Ge$_2$Bi$_2$Se$_5$, two-dimensional structure, in-plane strain: -0.5%, biaxial / LDA / ionization energy 5.58 eV
SrBiS2F (P4/nmm), (112) surface, ending in S (out of SrS) over Bi, half a plane of F, S, Sr (out of SrS) and SrS, from the bulk band edges / HSE / surface ionization energy 5.40 eV
Ni$_3$Se$_4$O$_{10}$Cl$_2$ (C2/m, No. 12), (010) slab, top layer NiCl$_2$, then 3 O, from the bulk band edges / r²SCAN+U / surface ionization energy 7.31 eV
Gd3NTe3 (Pnma), (100) surface / r²SCAN+rVV10 / surface ionization energy 4.99 eV
MgZn2BeO4 (I-42m), (102) surface, ending in O over MgZn2BeO2, from the bulk band edges / r²SCAN / surface ionization energy 6.14 eV
Ba$_5$Rb$_2$F$_{12}$ (R$\bar{3}$m, No. 166), (0001) slab / r²SCAN+rVV10 / surface ionization energy 4.92 eV
MoWS$_3$Se (Pmn2$_1$, No. 31), two-dimensional structure, number of layers: 2 / rVV10 (remark: doubtful) / surface ionization energy 5.79 eV
CsDyMo2O8 (P2/c), (101) surface, ending in O over O and 2 O, from the bulk band edges / r²SCAN (remark: 4f levels left out) / surface ionization energy 7.81 eV
scheelite-type HfSiO$_4$ (I4$_1$/a, No. 88), (001) slab, top layer 2 O, then HfSi, from the bulk band edges / HSE / surface ionization energy 8.85 eV
GaInSSe (Pmn2$_1$, No. 31), (100) slab, film thickness 3.9 Å / LDA / surface ionization energy 5.75 eV
C8H8Cu2N8 (P21/c), (10-2) surface, ending in N (out of CNH) over CH (out of CNH) and H, from the bulk band edges / HSE / surface ionization energy 6.83 eV
NaLuS2 (R-3m), (0001) surface, ending in half a plane of Na over S, from the bulk band edges / HSE / surface ionization energy 3.50 eV